CdSiP2 (I-42d), P on Cd's site
functional: HSE06 hybrid DFT
trap level E_t − E_v (+3/+2): 0.13 eV
trap depth E_c − E_t (+3/+2): 1.88 eV
trap level E_t − E_v (+2/+1): 0.40 eV
trap depth E_c − E_t (+2/+1): 1.61 eV
trap level E_t − E_v (+1/0): 1.08 eV
trap depth E_c − E_t (+1/0): 0.94 eV